Calculations on cobalt distannide (Fm$\bar{3}$m, no. 225) with r2SCAN meta-GGA yield a plasma frequency of 5.38 eV, a rms Fermi velocity of 6.07 ×10⁵ m/s and a resistivity times mean free path of 10.8 ×10⁻¹⁶ Ω m².
With r2SCAN meta-GGA, we obtain for La$_{8}$CuIn$_{2}$ (C2/m, no. 12) a plasma frequency of 2.03 eV, a rms Fermi velocity of 2.56 ×10⁵ m/s, a resistivity times mean free path of 32.5 ×10⁻¹⁶ Ω m², a lowest plasma frequency of 1.76 eV, a highest plasma frequency of 2.33 eV and a resistivity times mean free path along best axis of 26.5 ×10⁻¹⁶ Ω m².
With r2SCAN meta-GGA, we obtain for Ba$_{2}$MgGa$_{3}$ (Imm2, no. 44) a plasma frequency of 2.22 eV, a rms Fermi velocity of 3.97 ×10⁵ m/s, a resistivity times mean free path of 42.5 ×10⁻¹⁶ Ω m², a lowest plasma frequency of 1.41 eV, a highest plasma frequency of 3.08 eV and a resistivity times mean free path along best axis of 23.3 ×10⁻¹⁶ Ω m².
Calculations on Pt$_{4}$Ag (R$\bar{3}$m, no. 166) with r2SCAN meta-GGA yield a plasma frequency of 6.62 eV, a rms Fermi velocity of 4.52 ×10⁵ m/s, a resistivity times mean free path of 6.06 ×10⁻¹⁶ Ω m², a lowest plasma frequency of 4.65 eV, a highest plasma frequency of 7.41 eV and a resistivity times mean free path along best axis of 4.84 ×10⁻¹⁶ Ω m².
With r2SCAN meta-GGA, we obtain for Mg$_{2}$PdPt (Cmmm, no. 65) a plasma frequency of 6.86 eV, a rms Fermi velocity of 11.8 ×10⁵ m/s, a resistivity times mean free path of 12.8 ×10⁻¹⁶ Ω m², a lowest plasma frequency of 6.24 eV, a highest plasma frequency of 7.94 eV and a resistivity times mean free path along best axis of 9.29 ×10⁻¹⁶ Ω m².
Calculations on Zr$_{4}$NbPd$_{3}$ (P4/mmm, no. 123) with r2SCAN meta-GGA yield a plasma frequency of 3.88 eV, a rms Fermi velocity of 3.44 ×10⁵ m/s, a resistivity times mean free path of 12.1 ×10⁻¹⁶ Ω m², a lowest plasma frequency of 3.24 eV, a highest plasma frequency of 4.17 eV and a resistivity times mean free path along best axis of 10.3 ×10⁻¹⁶ Ω m².
With r2SCAN meta-GGA, we obtain for Fe$_{4}$Ni$_{7}$Pt (P$\bar{1}$, no. 2) a plasma frequency of 5.28 eV, a rms Fermi velocity of 4.05 ×10⁵ m/s, a resistivity times mean free path of 11.1 ×10⁻¹⁶ Ω m², a lowest plasma frequency of 5.09 eV, a highest plasma frequency of 5.42 eV and a resistivity times mean free path along best axis of 10.1 ×10⁻¹⁶ Ω m².
Calculations on VIr (Cmcm) with r2SCAN meta-GGA yield a plasma frequency of 1.81 eV, a rms Fermi velocity of 2.39 ×10⁵ m/s, a resistivity times mean free path of 45.7 ×10⁻¹⁶ Ω m², a lowest plasma frequency of 1.46 eV, a highest plasma frequency of 2.29 eV and a resistivity times mean free path along best axis of 29.4 ×10⁻¹⁶ Ω m².
With r2SCAN meta-GGA, we obtain for HfAu$_{4}$Al$_{2}$ (R$\bar{3}$m, no. 166) a plasma frequency of 5.37 eV, a rms Fermi velocity of 6.55 ×10⁵ m/s, a resistivity times mean free path of 12.0 ×10⁻¹⁶ Ω m², a lowest plasma frequency of 4.74 eV, a highest plasma frequency of 5.66 eV and a resistivity times mean free path along best axis of 11.1 ×10⁻¹⁶ Ω m².
With r2SCAN meta-GGA, we obtain for Ba$_{2}$Pd$_{4}$SnGe$_{3}$ (P$\bar{4}$m2, no. 115) a plasma frequency of 4.23 eV, a rms Fermi velocity of 5.30 ×10⁵ m/s, a resistivity times mean free path of 15.4 ×10⁻¹⁶ Ω m², a lowest plasma frequency of 2.56 eV, a highest plasma frequency of 4.86 eV and a resistivity times mean free path along best axis of 11.7 ×10⁻¹⁶ Ω m².
With r2SCAN meta-GGA, we obtain for ScRu$_{2}$GaC (Cmcm, no. 63) a plasma frequency of 3.58 eV, a rms Fermi velocity of 4.08 ×10⁵ m/s, a resistivity times mean free path of 16.3 ×10⁻¹⁶ Ω m², a lowest plasma frequency of 3.46 eV, a highest plasma frequency of 3.74 eV and a resistivity times mean free path along best axis of 15.5 ×10⁻¹⁶ Ω m².
Calculations on YCoAl$_{3}$ (Pnma, no. 62) with r2SCAN meta-GGA yield a plasma frequency of 3.06 eV, a rms Fermi velocity of 3.85 ×10⁵ m/s, a resistivity times mean free path of 22.2 ×10⁻¹⁶ Ω m², a lowest plasma frequency of 1.93 eV, a highest plasma frequency of 4.26 eV and a resistivity times mean free path along best axis of 12.0 ×10⁻¹⁶ Ω m².
With r2SCAN meta-GGA, we obtain for ScRhIrSn (I-4m2) a plasma frequency of 5.06 eV, a rms Fermi velocity of 8.35 ×10⁵ m/s, a resistivity times mean free path of 16.1 ×10⁻¹⁶ Ω m², a lowest plasma frequency of 2.38 eV, a highest plasma frequency of 8.09 eV and a resistivity times mean free path along best axis of 6.39 ×10⁻¹⁶ Ω m².
With r2SCAN meta-GGA, we obtain for BaCu$_{5}$ZnP$_{2}$ (P4/mmm, no. 123) a plasma frequency of 4.50 eV, a rms Fermi velocity of 7.85 ×10⁵ m/s, a resistivity times mean free path of 20.0 ×10⁻¹⁶ Ω m², a lowest plasma frequency of 3.51 eV, a highest plasma frequency of 4.92 eV and a resistivity times mean free path along best axis of 16.6 ×10⁻¹⁶ Ω m².
Calculations on Ni4GaSn (Pmc21) with r2SCAN meta-GGA yield a plasma frequency of 2.94 eV, a rms Fermi velocity of 3.50 ×10⁵ m/s, a resistivity times mean free path of 21.4 ×10⁻¹⁶ Ω m², a lowest plasma frequency of 2.36 eV, a highest plasma frequency of 3.74 eV and a resistivity times mean free path along best axis of 13.6 ×10⁻¹⁶ Ω m².
Calculations on Y$_{4}$NiSeS$_{2}$ (P2/m, no. 10) with r2SCAN meta-GGA yield a plasma frequency of 2.75 eV, a rms Fermi velocity of 3.51 ×10⁵ m/s, a resistivity times mean free path of 24.4 ×10⁻¹⁶ Ω m², a lowest plasma frequency of 2.51 eV, a highest plasma frequency of 3.10 eV and a resistivity times mean free path along best axis of 20.0 ×10⁻¹⁶ Ω m².
Calculations on Ti$_{4}$Pd$_{4}$Au (I4/mmm, no. 139) with r2SCAN meta-GGA yield a plasma frequency of 2.76 eV, a rms Fermi velocity of 2.23 ×10⁵ m/s, a resistivity times mean free path of 16.4 ×10⁻¹⁶ Ω m², a lowest plasma frequency of 2.70 eV, a highest plasma frequency of 2.78 eV and a resistivity times mean free path along best axis of 15.9 ×10⁻¹⁶ Ω m².
Calculations on Hf$_{2}$FeNi$_{9}$ (P4/mmm, no. 123) with r2SCAN meta-GGA yield a plasma frequency of 2.49 eV, a rms Fermi velocity of 3.09 ×10⁵ m/s, a resistivity times mean free path of 34.9 ×10⁻¹⁶ Ω m², a lowest plasma frequency of 2.24 eV, a highest plasma frequency of 2.61 eV and a resistivity times mean free path along best axis of 29.7 ×10⁻¹⁶ Ω m².
With r2SCAN meta-GGA, we obtain for Y$_{2}$RhPtAl$_{4}$ (Amm2, no. 38) a plasma frequency of 3.89 eV, a rms Fermi velocity of 4.37 ×10⁵ m/s, a resistivity times mean free path of 15.6 ×10⁻¹⁶ Ω m², a lowest plasma frequency of 3.15 eV, a highest plasma frequency of 4.67 eV and a resistivity times mean free path along best axis of 11.5 ×10⁻¹⁶ Ω m².
With r2SCAN meta-GGA, we obtain for CrCo$_{2}$Ir (Cmcm, no. 63) a plasma frequency of 3.90 eV, a rms Fermi velocity of 3.47 ×10⁵ m/s, a resistivity times mean free path of 12.8 ×10⁻¹⁶ Ω m², a lowest plasma frequency of 3.53 eV, a highest plasma frequency of 4.38 eV and a resistivity times mean free path along best axis of 10.6 ×10⁻¹⁶ Ω m².
Calculations on Y$_{4}$Ru$_{3}$Pd (P4/mmm, no. 123) with r2SCAN meta-GGA yield a plasma frequency of 5.25 eV, a rms Fermi velocity of 6.71 ×10⁵ m/s, a resistivity times mean free path of 12.9 ×10⁻¹⁶ Ω m², a lowest plasma frequency of 5.12 eV, a highest plasma frequency of 5.49 eV and a resistivity times mean free path along best axis of 11.6 ×10⁻¹⁶ Ω m².
Calculations on rhodium triphosphide (Im$\bar{3}$, no. 204) with r2SCAN meta-GGA yield a plasma frequency of 0.86 eV, a rms Fermi velocity of 2.79 ×10⁵ m/s and a resistivity times mean free path of 266 ×10⁻¹⁶ Ω m².
With r2SCAN meta-GGA, we obtain for Y$_{2}$Rh$_{5}$Al$_{2}$Sn (P4/mbm, no. 127) a plasma frequency of 2.63 eV, a rms Fermi velocity of 5.56 ×10⁵ m/s, a resistivity times mean free path of 41.3 ×10⁻¹⁶ Ω m², a lowest plasma frequency of 1.20 eV, a highest plasma frequency of 4.22 eV and a resistivity times mean free path along best axis of 16.6 ×10⁻¹⁶ Ω m².
Calculations on IrPdP (P4/nmm) with r2SCAN meta-GGA yield a plasma frequency of 3.02 eV, a rms Fermi velocity of 5.69 ×10⁵ m/s, a resistivity times mean free path of 33.0 ×10⁻¹⁶ Ω m², a lowest plasma frequency of 3.00 eV, a highest plasma frequency of 3.06 eV and a resistivity times mean free path along best axis of 31.8 ×10⁻¹⁶ Ω m².
Calculations on Sr$_{2}$RhP (R3m, no. 160) with r2SCAN+rVV10 yield a plasma frequency of 3.55 eV, a rms Fermi velocity of 4.54 ×10⁵ m/s, a resistivity times mean free path of 20.8 ×10⁻¹⁶ Ω m², a lowest plasma frequency of 0.58 eV, a highest plasma frequency of 4.33 eV and a resistivity times mean free path along best axis of 14.1 ×10⁻¹⁶ Ω m².
Calculations on Dy$_{6}$FeSb$_{2}$ (P$\bar{6}$2m, no. 189) with r2SCAN+rVV10 yield a plasma frequency of 2.04 eV, a rms Fermi velocity of 2.38 ×10⁵ m/s, a resistivity times mean free path of 30.6 ×10⁻¹⁶ Ω m², a lowest plasma frequency of 1.89 eV, a highest plasma frequency of 2.31 eV and a resistivity times mean free path along best axis of 23.7 ×10⁻¹⁶ Ω m².
Calculations on Mg5Ni6Si (Immm) with r2SCAN meta-GGA yield a plasma frequency of 5.26 eV, a rms Fermi velocity of 5.00 ×10⁵ m/s, a resistivity times mean free path of 9.33 ×10⁻¹⁶ Ω m², a lowest plasma frequency of 5.01 eV, a highest plasma frequency of 5.56 eV and a resistivity times mean free path along best axis of 8.40 ×10⁻¹⁶ Ω m².
With r2SCAN meta-GGA, we obtain for YScAgZn (F$\bar{4}$3m, no. 216) a plasma frequency of 4.62 eV, a rms Fermi velocity of 4.86 ×10⁵ m/s and a resistivity times mean free path of 11.8 ×10⁻¹⁶ Ω m².
Calculations on Ca$_{3}$Mg$_{2}$Zn$_{2}$ (C2/m, no. 12) with r2SCAN meta-GGA yield a plasma frequency of 4.48 eV, a rms Fermi velocity of 5.72 ×10⁵ m/s, a resistivity times mean free path of 15.2 ×10⁻¹⁶ Ω m², a lowest plasma frequency of 4.16 eV, a highest plasma frequency of 4.92 eV and a resistivity times mean free path along best axis of 13.2 ×10⁻¹⁶ Ω m².
With r2SCAN meta-GGA, we obtain for ZrIrPdIn (F$\bar{4}$3m, no. 216) a plasma frequency of 4.63 eV, a rms Fermi velocity of 5.07 ×10⁵ m/s and a resistivity times mean free path of 12.5 ×10⁻¹⁶ Ω m².
With r2SCAN meta-GGA, we obtain for Mg$_{6}$PtGa (I4/mmm, no. 139) a plasma frequency of 6.35 eV, a rms Fermi velocity of 10.1 ×10⁵ m/s, a resistivity times mean free path of 13.0 ×10⁻¹⁶ Ω m², a lowest plasma frequency of 4.62 eV, a highest plasma frequency of 7.06 eV and a resistivity times mean free path along best axis of 10.9 ×10⁻¹⁶ Ω m².
Calculations on La$_{3}$Au$_{4}$Zn$_{2}$ (Amm2, no. 38) with r2SCAN meta-GGA yield a plasma frequency of 3.77 eV, a rms Fermi velocity of 4.48 ×10⁵ m/s, a resistivity times mean free path of 16.2 ×10⁻¹⁶ Ω m², a lowest plasma frequency of 3.65 eV, a highest plasma frequency of 3.89 eV and a resistivity times mean free path along best axis of 14.5 ×10⁻¹⁶ Ω m².